Calculated properties

formula, space group, system, method, remark, surface energy per unit area [J m⁻²]
Ti2MnFe3, P63/mmc, (0001) surface, r2SCAN meta-GGA, -, 2.36
calcio-olivine (dicalcium silicate), -, (010)-oriented surface, r2SCAN meta-GGA, -, 1.20
Ac3FeAl2O9, C2/m, (11-1) surface, r2SCAN+U, -, 1.63
PbCdUO6, #149, (21-30)-oriented surface, r2SCAN meta-GGA, may be polar, 1.01
Cs6K3AlSb4, P63/mmc, "(10-11) surface, ending in half a plane of K over half a plane of Sb, half a plane of K and Cs", r2SCAN+rVV10, -, 0.34
TaNb4Mo5, P4/mmm, "(110) surface, 9.0 Å film", GGA-PBEsol, -, 2.86
PtSnSe, Pca21, "(100) surface, 9.4 Å film", r2SCAN meta-GGA, doubtful: it includes the strain energy of another functional's geometry, 1.01
Li2PtAl, #216, "(110)-oriented surface, 8.5-Å-thick slab", r2SCAN meta-GGA, -, 1.10
D022 tantalum trialuminide, #139, "(112)-oriented surface, terminated by TaAl3 over TaAl3", r2SCAN meta-GGA, -, 1.80
NaLi6La4V8O24, #25, (001)-oriented surface, r2SCAN meta-GGA, -, 0.98
Sc5HfN4, C2/m, "(20-1) surface, ending in half a plane of Sc over 2 N", r2SCAN meta-GGA, -, 2.08
ZrFeP, Pnma, "(001) surface, ending in Fe over P", r2SCAN meta-GGA, -, 1.96
GaAl5, P-6m2, "(11-20) surface, 5.7 Å film", HSE06 hybrid DFT, doubtful: it includes the strain energy of another functional's geometry, 0.84
Ba3Au, #166, "(11-20)-oriented surface, 13.8-Å-thick slab", DFT-LDA, -, 0.67
HfTiMoCo, #216, "(110)-oriented surface, 6.6-Å-thick slab", HSEsol, doubtful: it includes the strain energy of another functional's geometry, 2.81
Ba6PtCu, #38, (001)-oriented surface, r2SCAN meta-GGA, -, 0.28